Task: estimate the GGA-PBEsol result for tetragonal CdNi<sub>2</sub>Y<sub>2</sub> (space group P4/mbm).
Answer: cell volume 191.6 Å³ and number of atoms in the cell 10

Q: What does LDA give for In2Cd3SnO8 (space group Cm)?
A: The cell volume (28 atoms) is 391.1 Å³.

Q: What does GGA-PBEsol give for monoclinic Ba<sub>3</sub>Br<sub>4</sub>I<sub>4</sub>Sr (space group Pm)?
A: The cell volume is 418.1 Å³ and the number of formula units Z is 1.

Task: estimate the CHGNet 0.3.0 (machine-learned potential) result for rhombohedral CHfNZr (space group R3m).
Answer: cell volume (hexagonal axes) 148.7 Å³ and number of atoms in the cell 12

Q: What does GGA-PBE give for monoclinic Au<sub>2</sub>LiPt (space group P2/m)?
A: The cell volume is 196.4 Å³, the number of atoms in the cell is 12 and the volume per atom is 16.37 Å³.

Task: estimate the r²SCAN result for rhombohedral MoNi<sub>2</sub>Si<sub>3</sub> (space group R3m).
Answer: cell volume (hexagonal axes, 18 atoms) 245.0 Å³ and volume per atom 13.61 Å³

Q: What does r²SCAN give for tetragonal As<sub>4</sub>BeSi<sub>2</sub>Zn (space group I-42m)?
A: The cell volume is 321.6 Å³ and the number of atoms in the cell is 16.

Q: What does PET-OMAD-S (machine-learned potential) give for NbP (space group I41md)?
A: The cell volume (8 atoms) is 124.6 Å³.

Q: What does GGA-PBEsol give for tetragonal SnZr<sub>2</sub> (space group P4/nmm)?
A: The cell volume is 133.3 Å³ and the number of formula units Z is 2.

Q: What does MACE-MPA-0 (machine-learned potential) give for MgCu2-type Al<sub>2</sub>Gd?
A: The cell volume (24 atoms) is 495.2 Å³.

Q: What does PET-OMat-S (machine-learned potential) give for monoclinic MoNi<sub>5</sub>TaW (space group Cm)?
A: The cell volume (16 atoms) is 205.9 Å³ and the volume per atom is 12.87 Å³.

Q: What does HSE06 give for rhombohedral BaCaZn<sub>2</sub> (space group R3m)?
A: The cell volume (hexagonal axes) is 419.3 Å³, the number of formula units Z is 3 and the volume per atom is 34.94 Å³.